Q: What does r²SCAN+rVV10 give for KNa3BaP2 (R3m)?
A: The conventional cell volume (hexagonal axes, Z = 3) is 566.8 Å³ and the volume per atom is 26.99 Å³.